First-principles data

At the DFT (r2SCAN) level, the (001) surface of Ag2VO2(AsO4) (P-1) (ending in half a plane of O over Ag) shows a surface energy γ of 0.46 J/m^2.
At the BEEF-vdW level, the (10-10) surface of LuCuAl (P-62m) (18.1 Å film) (remark: doubtful: it includes the strain energy of another functional's geometry) shows a surface energy γ of 1.56 J/m^2.
At the DFT (r2SCAN) level, the (101) surface of beta-SnF2 (P212121) (ending in Sn over F) shows a surface energy γ of 0.12 J/m^2.
According to DFT (r2SCAN), a (001)-oriented surface of LiLuN3O9Cl (P1) has a surface energy γ of 0.15 J/m^2.
At the DFT (r2SCAN) level, a (011)-oriented surface of Li2KP (Pmmn) shows a surface energy γ of 0.41 J/m^2.
According to DFT (r2SCAN), a (100)-oriented surface of Al8Au (I4/mmm) (8.5 Å film) (remark: doubtful: it includes the strain energy of another functional's geometry) has a surface energy γ of 1.09 J/m^2.
According to DFT (r2SCAN), a (100)-oriented surface of Mo2LaTlO8 (I-4) has a surface energy γ of 0.55 J/m^2.
At the DFT (r2SCAN) level, the (001) surface of HfTi2Al (I4/mmm) shows a surface energy γ of 1.88 J/m^2.
According to DFT (r2SCAN), a (20-21)-oriented surface of AlCuHo (P-62m) has a surface energy γ of 1.48 J/m^2.
At the DFT (r2SCAN) level, a (010)-oriented surface of ZrSc4N5 (Immm) (top layer ZrSc4N5, then ZrSc4N5) shows a surface energy γ of 1.44 J/m^2.
At the DFT (r2SCAN) level, a (001)-oriented surface of Hf3Sc (Cmcm) shows a surface energy γ of 1.86 J/m^2.
According to WC, the (100) surface of ScGeO (P4/nmm) (3.7 Å film) (remark: doubtful: it includes the strain energy of another functional's geometry) has a surface energy γ of 0.95 J/m^2.
According to DFT (r2SCAN), a (001)-oriented surface of Ga16Co3Y4 (P4/mmm) (no spin) has a surface energy γ of 1.12 J/m^2.
According to DFT (r2SCAN), a (011)-oriented surface of Rh5LaSi2 (Immm) (top layer half a layer of La, then Rh) has a surface energy γ of 1.95 J/m^2.
At the DFT (r2SCAN) level, the (101) surface of PrZn2Ga2 (I4/mmm) shows a surface energy γ of 1.32 J/m^2.
At the DFT (PBEsol) level, the (20-21) surface of Y4AsSe3 (P63/mmc) shows a surface energy γ of 0.92 J/m^2.
At the r²SCAN+D4 level, the (0001) surface of Y2TaC2 (P-3m1) shows a surface energy γ of 1.06 J/m^2.
At the DFT (r2SCAN) level, a (110)-oriented surface of delta-lithium aluminate (9.6 Å film) shows a surface energy γ of 2.23 J/m^2.
At the DFT (r2SCAN) level, the (201) surface of Mn6Fe7 (C2/m) shows a surface energy γ of 2.11 J/m^2.
At the r²SCAN+rVV10 level, a (60-1)-oriented surface of Ga3Cu3Te4Se2 (C2) shows a surface energy γ of 0.56 J/m^2.
According to DFT (r2SCAN), a (100)-oriented surface of AcAs (Fm-3m) has a surface energy γ of 0.60 J/m^2.
At the DFT (PBEsol) level, a (110)-oriented surface of Hf3Si2 (P4/mbm) shows a surface energy γ of 2.48 J/m^2.
At the DFT (r2SCAN) level, the (301) surface of Ag3Mg4F12 (Im-3) shows a surface energy γ of 0.68 J/m^2.
According to DFT (r2SCAN), a (021)-oriented surface of W4TiC5 (Amm2) has a surface energy γ of 3.22 J/m^2.